{"formula": "Mn3PdS6", "sg": "R-3, No. 148", "xc": "r²SCAN", "max. atomic-sphere spin moment m_s [μ_B]": 3.56}
{"formula": "ZnNi3(P2O7)2", "sg": "P2_1/c, No. 14", "xc": "r2SCAN+U", "3d orbital population per Zn atom (occupied states)": 10, "VBM-referenced center of mass of the occupied Zn 3d partial DOS [eV]": -4.77, "3d orbital population per Ni atom (occupied states)": 8.2, "VBM-referenced center of mass of the occupied Ni 3d partial DOS [eV]": -2.33, "3p orbital population per P atom (occupied states)": 1.1, "VBM-referenced center of mass of the occupied P 3p partial DOS [eV]": -5.66}
{"formula": "LaZnGe", "sg": "P6/mmm, No. 191", "xc": "GGA-PBEsol", "formation energy from the elements [eV/atom]": -0.54}
{"formula": "Li7TaO6", "sg": "R3, No. 146", "case": "F_O defect, site 9b at 0.05 0.68 0.09, in the growth that favours it most", "xc": "r2SCAN with HSE06 band edges", "defect formation energy of the +1 charge state for E_F at the valence band edge [eV]": -3.25, "defect formation energy of the 0 charge state for E_F at the valence band edge [eV]": 1.97, "defect formation energy of the -1 charge state for E_F at the valence band edge [eV]": 8.21}
{"formula": "PbIBr", "sg": "Pnma, No. 62", "case": "Vac_I defect", "xc": "r2SCAN+rVV10 with HSE06 band edges", "remark": "further charges may be stable", "no. of unpaired e⁻ (charge +1)": 0.00, "no. of unpaired e⁻ (charge 0)": 1, "no. of unpaired e⁻ (charge -1)": 0.00}
{"formula": "Sc6CrS8", "sg": "I4/mmm, No. 139", "xc": "r²SCAN", "elastic modulus c11 [GPa]": 175, "elastic modulus c12 [GPa]": 82.8, "elastic modulus c13 [GPa]": 31.7, "elastic modulus c33 [GPa]": 203, "elastic modulus c44 [GPa]": 44.0, "elastic modulus c66 [GPa]": 92.2}
{"formula": "La4C5", "sg": "Pbam", "xc": "HSE", "calculated bandgap energy [eV]": 0.00}
{"formula": "Ba2Au4Ge3Bi", "sg": "P-4m2", "xc": "r²SCAN", "reflectivity (450 nm) [%]": 50, "reflectivity (550 nm) [%]": 48, "reflectivity (633 nm) [%]": 46, "reflectivity (650 nm) [%]": 49}
{"formula": "YSiB", "sg": "P-6m2, No. 187", "xc": "r²SCAN", "lightness (L*)": 79, "CIE 1976 a* coordinate": -4, "color parameter b*": 3, "C*_ab": 5}
{"formula": "AgMnCl4", "sg": "C2/c, No. 15", "xc": "r2SCAN+U+rVV10", "effective electron mass at 8° to the a direction [mₑ]": 2.8, "electron effective mass at 8° from c* [mₑ]": 7.7, "electron effective mass along the b axis [mₑ]": 23}
{"formula": "Cd4SnTe5", "sg": "Immm, No. 71", "case": "on the lattice of Pb4SnTe5", "xc": "r²SCAN", "lowest optical phonon frequency at Γ (imaginary shown as negative) [1/cm]": -62.62}
{"formula": "amorphous Si37Y34Hf29 oxide", "xc": "r2SCAN+rVV10", "remark": "a learned potential made the glass", "phonon heat capacity C_v(500 K) in the harmonic approximation [kJ/(kg K)]": 0.497, "phonon heat capacity C_v(600 K) in the harmonic approximation [kJ/(kg K)]": 0.519}
{"formula": "CdPbF6", "sg": "R-3, No. 148", "xc": "G0W0+BSE", "ground-state direct-exciton binding energy [eV]": 1.371, "first bright exciton energy E_X [eV]": 4.943, "BSE refractive index at 589 nm": 1.571}
{"formula": "C12H15BrN2O2", "sg": "P2_1/m, No. 11", "xc": "r2SCAN+rVV10", "C–H nearest-neighbor distance [Å]": 1.09, "O–N nearest-neighbor distance [Å]": 1.22, "C–N nearest-neighbor distance [Å]": 1.31, "C–C nearest-neighbor distance [Å]": 1.42, "C–Br nearest-neighbor distance [Å]": 1.87}
{"formula": "CaNb3O6", "sg": "Immm", "case": "(101) surface", "xc": "r²SCAN", "specific surface energy [J m⁻²]": 0.67}
{"formula": "FeIn2Te4", "sg": "I-4", "xc": "r2SCAN+rVV10", "hole effective mass in the ab plane [mₑ]": 2.5, "m_h* along c [mₑ]": 21}
{"formula": "half-Heusler ZrRuSb", "xc": "r²SCAN", "electronic DOS at the Fermi energy [per eV per atom]": 1.32}
{"formula": "Y6CoS5", "sg": "C2/m, No. 12", "xc": "HSE", "calculated spin-resolved band gap (one channel) [eV]": 0.71}
{"formula": "ScZrRuAl", "sg": "P4mm", "xc": "r²SCAN", "bulk modulus K [GPa]": 125}
{"formula": "C12H10N2O7S2Zn2", "sg": "P-1, No. 2", "xc": "r2SCAN+rVV10", "energy above the ground-state hull [meV/atom]": 222, "cohesion energy [eV/atom]": 4.93, "calculated density [g/cm^3]": 2.31}
{"formula": "Ba2CrO5", "sg": "C2/m, No. 12", "xc": "r²SCAN", "calculated minimum direct band gap [eV]": 1.35}
{"formula": "ordered inverse spinel Zn2TiO4", "case": "Ga_Ti defect, 1 in 4", "xc": "HSE", "remark": "doubtful: the run may have ended in a false, metastable or unconverged electronic or spin state", "calculated largest eigenvalue gap in the neighborhood of the Fermi level [eV]": 3.217, "calculated HOMO-LUMO gap [eV]": 0.000, "expt.": "undoped Zn2TiO4 (cubic inverse spinel, Fd-3m): optical gap 3.56 eV (direct Tauc plot, phase assigned within multiphase powder, diffuse reflectance Tauc plot)"}
{"formula": "TaF5", "sg": "C2/c, No. 15", "xc": "r2SCAN+rVV10 shifted to the HSE06 gap", "refractive index n (λ → ∞)": 1.58, "electronic part of the relative permittivity (ε_el)": 2.49, "589 nm refractive index": 1.59, "birefringence in the long-wavelength limit": 0.114, "birefringence Δn at 589 nm": 0.121, "Abbe number V_d": 59}
{"formula": "Zr3Co2Ga3", "sg": "P-62m, No. 189", "case": "+6.75% shear strain between [1-100] and [0001]", "xc": "PBEsol+DMFT", "largest long-lived d-shell local moment in the paramagnetic state [μ_B]": 0.130, "highest instantaneous on-site magnetic moment of the d electrons [μ_B]": 1.427, "quasiparticle mass renormalization": 1.144}